crystal, symmetry, method, remark, result
Ta₂Au₂C, "R-3m, rhombohedral", BEEF-vdW, -, "cell volume (hexagonal axes, Z = 3) 237.3 Å³"
Hf₂GaSb₃, "P-4m2, tetragonal", rev-vdW-DF2, -, volume of the conventional unit cell 132.7 Å³; number of atoms in the cell 6
CdMnTe₂, "P4/mmm, tetragonal", PBEsol, not the ground state, volume of the unit cell 100.0 Å³; number of atoms in the cell 4
WC-type NbN, P-6m2, mBEEF, -, conventional cell volume (2 atoms) 21.39 Å³
LaI2, I4/mmm, r²SCAN+rVV10, -, unit-cell volume (Z = 2) 216.9 Å³
CuGaAl₂O₅, "P2₁/m, monoclinic", r²SCAN, -, unit-cell volume (Z = 8) 715.0 Å³
Lu₂CrGa₈, "P4/mmm, tetragonal", PBE, -, unit-cell volume 201.3 Å³; number of formula units Z 1
GaInN₂, "R-3m, rhombohedral", PBEsol, -, unit cell volume (hexagonal axes) 131.1 Å³; number of formula units Z 3
FeNi3Pt2, Fmmm, r²SCAN, -, unit cell volume 605.3 Å³; number of formula units Z 8; volume per atom 12.61 Å³
RuNiCu₅Al, "Pmm2, orthorhombic", optPBE-vdW, -, unit cell volume 100.2 Å³; number of formula units Z 1
ordered Sn₂Se₀.₅S₂.₅, "Pm, monoclinic", rVV10, -, unit cell volume (10 atoms) 245.7 Å³
technetium tetraiodide (TcI₄), "P2/c, monoclinic", r²SCAN+rVV10, -, cell volume V 362.4 Å³; number of atoms in the cell 10; volume per atom 36.24 Å³
AuZn15, P-6m2, r²SCAN, -, volume of the conventional unit cell 228.5 Å³; number of atoms in the cell 16; volume per atom 14.28 Å³
MnAlTe, "F-43m, cubic", PBEsol, not the ground state, unit-cell volume (12 atoms) 262.7 Å³
In₃ScO₆, "R3, rhombohedral", PBE, -, unit cell volume (hexagonal axes) 387.2 Å³; number of atoms in the cell 30
Sb3AsO2S4, Cm, MACE-MPA-0+D3(BJ) (machine-learned potential), -, volume of the unit cell 408.2 Å³; number of atoms in the cell 20
HfTiMoNi, "P4mm, tetragonal", TM, -, unit cell volume 62.63 Å³; number of formula units Z 1
ordered CuS₀.₇₅Se₀.₂₅, "P3m1, trigonal", PBE, -, volume of the unit cell 147.9 Å³; number of atoms in the cell 8
HfZrO4, Cmmm, LDA, -, cell volume 147.2 Å³; number of atoms in the cell 12
Pd₃Se₂, "R32, rhombohedral", MACE-MPA-0 (machine-learned potential), -, "cell volume (hexagonal axes, Z = 3) 291.5 Å³; volume per atom 19.43 Å³"
PdAuSiSb, P3m1, r²SCAN, -, volume of the conventional unit cell (4 atoms) 78.26 Å³
Nb2Ga3, P-1, PBEsol, doubtful: it relaxed to a cell whose proportions differ from the given one's by over 8%, unit cell volume 80.82 Å³; number of atoms in the cell 5
TiCo₆Ge₆, "P6/mmm, hexagonal", PBEsol, -, unit cell volume (13 atoms) 162.9 Å³
BaSiAs₂, "I-42d, tetragonal", r²SCAN+rVV10, -, volume of the unit cell (16 atoms) 427.5 Å³; volume per atom 26.72 Å³